Simulation summary

We ran r2SCAN meta-GGA on Ge3 Ir4 La2 Sn1 in No. 115 and found that its colour parameter L* is 75, its CIELAB a* is -3, its CIELAB b* is 6 and its CIELAB chroma is 6.
When Cu1 Ge2 Hf1 in No. 129 is calculated with r2SCAN meta-GGA, the colour parameter L* is 79, the CIELAB a* is -3, the CIELAB b* is 6 and the CIELAB chroma is 7.
We ran r2SCAN meta-GGA on Co2 Ge2 Zr1 in No. 139 and found that its colour parameter L* is 72, its CIELAB a* is -1, its CIELAB b* is 2 and its CIELAB chroma is 2.
When Ga1 Ge1 Mg2 in No. 38 is calculated with r2SCAN meta-GGA, the colour parameter L* is 77, the CIELAB a* is -1, the CIELAB b* is -11 and the CIELAB chroma is 12.
When Mg1 Si3 Sr2 Zn4 in No. 115 is calculated with r2SCAN meta-GGA, the colour parameter L* is 77, the CIELAB a* is 0.00, the CIELAB b* is -1 and the CIELAB chroma is 1.
When Ga1 Ni2 Sc2 in No. 71 is calculated with r2SCAN meta-GGA, the colour parameter L* is 76, the CIELAB a* is 0.00, the CIELAB b* is 0.00 and the CIELAB chroma is 0.00.
When Mg3Rh5Si6 in Pmmn is calculated with r2SCAN meta-GGA, the colour parameter L* is 76, the CIELAB a* is 4, the CIELAB b* is 3 and the CIELAB chroma is 5.
When MgRh2P2 in I4/mmm is calculated with r2SCAN meta-GGA, the colour parameter L* is 76, the CIELAB a* is -7, the CIELAB b* is 5 and the CIELAB chroma is 9.